Task: estimate the PET-OMAD-S (machine-learned potential) result for Al2In3PN3As (space group Pm) (remark: doubtful: the cells may differ in a second way, such as a distortion that only some of them made, so their differences needn't come from the stated change).
Answer: unit cell volume (20 atoms) 359.3 Å³

Task: estimate the DFT-PBE result for AlGaPSb (space group P3m1).
Answer: unit cell volume (4 atoms) 102.2 Å³ and volume per atom 25.56 Å³

Q: What does DFT-PBEsol give for YKS2 (space group R-3m)?
A: The unit-cell volume (hexagonal axes, Z = 3) is 300.7 Å³.

Task: estimate the DFT (r2SCAN) result for La3ZrIn12 (space group P4/mmm).
Answer: cell volume 413.9 Å³ and number of formula units Z 1

Task: estimate the HISS result for Pt4MoV (space group Pmmm).
Answer: cell volume 86.61 Å³, number of formula units Z 1 and volume per atom 14.43 Å³

Q: What does DFT (r2SCAN) give for Al3PAsSb (space group P3m1)?
A: The cell volume V is 289.5 Å³ and the number of atoms in the cell is 12.

Task: estimate the r²SCAN+rVV10 result for YPtAs (space group P63/mmc).
Answer: cell volume 239.3 Å³ and number of atoms in the cell 12

Q: What does DFT (r2SCAN) give for AlGa2InSb2As2 (space group Cm)?
A: The unit cell volume (16 atoms) is 435.3 Å³.

Task: estimate the optB86b-vdW result for SbTe5 (space group P2/m).
Answer: unit cell volume 191.0 Å³, number of formula units Z 1 and volume per atom 31.84 Å³

Task: estimate the PET-OMAD-S (machine-learned potential) result for W2Ta (space group I4/mmm).
Answer: conventional cell volume 97.74 Å³ and number of atoms in the cell 6

Q: What does r²SCAN-L give for CuRuMg2 (space group P4/mmm)?
A: The unit-cell volume is 59.73 Å³, the number of atoms in the cell is 4 and the volume per atom is 14.93 Å³.

Q: What does DFT (r2SCAN) give for CrTaSi3C5 (space group P3m1)?
A: The volume of the unit cell (Z = 1) is 113.3 Å³ and the volume per atom is 11.33 Å³.

Task: estimate the DFT-PBEsol result for MgZn2-type Tc2Zr.
Answer: volume of the unit cell 199.8 Å³ and number of formula units Z 4

Q: What does MACE-MPA-0 (machine-learned potential) give for MoTa (space group R-3m)?
A: The unit-cell volume (hexagonal axes) is 102.7 Å³ and the number of formula units Z is 3.

Q: What does DFT (r2SCAN) give for BaCsPO4 (space group Pnma)?
A: The cell volume V (Z = 4) is 487.2 Å³.

Task: estimate the vdW-DF-C09 result for SrPd (space group R-3m).
Answer: volume of the conventional unit cell (hexagonal axes) 377.7 Å³ and number of atoms in the cell 12

Q: What does DFT-PBEsol give for full-Heusler Fe2MnSi?
A: The unit cell volume (16 atoms) is 168.2 Å³ and the volume per atom is 10.51 Å³.

Q: What does r²SCAN+D3(BJ) give for Mo2Nb2S3Se5 (space group Cm)?
A: The unit-cell volume is 483.1 Å³ and the number of atoms in the cell is 24.

Q: What does DFT (LDA) give for Cd4SbAsI2 (space group I-4)?
A: The unit cell volume is 543.7 Å³ and the number of atoms in the cell is 16.

Task: estimate the SCAN0 result for BiAg2SbSe4 (space group P2/m).
Answer: volume of the unit cell (8 atoms) 192.6 Å³

Q: What does revPBE give for A15 SnNb3?
A: The unit cell volume is 152.4 Å³ and the number of atoms in the cell is 8.

Q: What does PET-OMat-S (machine-learned potential) give for Si2Ge (space group P63/mmc)?
A: The conventional cell volume is 99.03 Å³ and the number of atoms in the cell is 6.

Q: What does r²SCAN+D4 give for TlLi2SbO4 (space group I-42m)?
A: The cell volume V is 226.7 Å³, the number of atoms in the cell is 16 and the volume per atom is 14.17 Å³.

Task: estimate the DFT (r2SCAN) result for SrYAuSe3 (space group P21/m).
Answer: cell volume V (12 atoms) 314.0 Å³